Simulation summary

DFT (r2SCAN) run on Li₂YCuP₂ (P3m1) finished: volume of the conventional unit cell = 91.56 Å³, number of formula units Z = 1
DFT (PBEsol) run on Cu₂HgIn₂Se₃S₂ (Cm) finished: unit-cell volume (20 atoms) = 470.0 Å³